crystal  space group  method  hole polaron binding energy (Fröhlich model) [meV]  Fröhlich binding energy for electrons [meV]
wurtzite GaAs  P63mc  DFT (r2SCAN)  6  2